First-principles data

| Formula | Space group | Method | Result |
|---|---|---|---|
| Ge1 Pb1 | F-43m | DFT (PBE) | unit cell volume 268.2 Å³; number of formula units Z 4 |
| MgCd2ZnTe4 | I-4 | DFT (PBE) | unit cell volume 539.8 Å³; number of formula units Z 2 |
| Ba1 Ge1 Li1 Pd1 | P2$_{1}$/m | DFT (PBE) | volume of the unit cell (Z = 2) 198.7 Å³ |
| NbCo2Ti | Fm-3m | HSE03 | volume of the conventional unit cell (16 atoms) 228.6 Å³ |
| NaMnWBr6 | P312 | r2SCAN+U | cell volume V (9 atoms) 245.2 Å³ |
| cubic strontium hafnate | - | TPSS | unit-cell volume 70.25 Å³; number of formula units Z 1 |
| Al4 Se2 Si1 Sn1 | I-4 | DFT (PBEsol) | volume of the conventional unit cell 399.1 Å³; number of formula units Z 2 |
| Fe1 Ge2 Sc1 Zr1 | C2/m | DFT (r2SCAN) | unit-cell volume 336.3 Å³; number of formula units Z 4 |